formula & space group & case & method & remark & result \\
\hline
HfVIrAl & F-43m & - & r²SCAN & - & computed smallest valence-to-conduction band separation at the same k-point 1.12 eV; computed E$_g$^SOC 0.72 eV \\
BaUSi$_2$O$_8$ & Cmcm, orthorhombic & neutral H$_\text{i}$ defect, 24-atom cell & DD-r2SCANH & doubtful: differences from other cells or methods may come from unequal k-meshes, smearings or other settings & maximum site-projected spin moment 0.683 μ_B \\
SrY2H8 & Immm & - & r²SCAN & - & ⟨q$_{Bader}$⟩(Sr) 1.45 e; ⟨q$_{Bader}$⟩(Y) 1.97 e; ⟨q$_{Bader}$⟩(H) -0.67 e \\
PbCd$_4$Se$_5$ & Imm2, orthorhombic & -1.5% uniaxial strain along [001] & HSE12 & - & computed band-gap energy 2.16 eV \\